Li10Mg2O7 (C2/m), (11-1) facet by RPBE (remark: relaxed again to a volume 8% larger than its try's) -> E_ads(H) from RPBE 0.56 eV